Computed values

r²SCAN run on LaFe2AlO6 in Imm2, No. 44 finished: ΔE_f = -2.41 eV/atom
r²SCAN run on Cu3Au-type Ni3In (110), outermost layer half a plane of Ni, subsurface NiIn finished: work function = 4.32 eV
HSE run on HgRh2NiC in P4/mmm, No. 123 finished: ΔE_f = -0.03 eV/atom
r²SCAN run on SrMg2In6 in Immm, No. 71 finished: minimum In–In interatomic distance = 2.85 Å, shortest Mg–In bond length = 2.99 Å, shortest Sr–In bond length = 3.46 Å
r²SCAN run on ScZrGe2As2 in P4mm, No. 99 finished: minimum optical phonon frequency ω_min at the Γ point (imaginary modes negative) = 70.27 cm^-1
r²SCAN run on Sc2GeSe in R-3m, No. 166 finished: Drude plasma frequency in the a direction = 2.5 eV, ħω_p,c = 2.3 eV
r2SCAN+U run on RbK2GdV2O8 in P-3m1, No. 164 (remark: the magnetic order is undecided) finished: net magnetization = 0.50 μB per atom
r²SCAN run on ThCu2Si2 in I4/mmm finished: Drude plasma frequency in the a direction = 4.0 eV, ħω_p,c = 3.1 eV